First-principles data

- NaCrF3 in C2/c, monoclinic: r²SCAN unit cell volume 261.6 Å³, number of formula units Z 4, volume per atom 13.08 Å³
- Tl2PBi in I-42d, tetragonal: r²SCAN unit cell volume (16 atoms) 539.8 Å³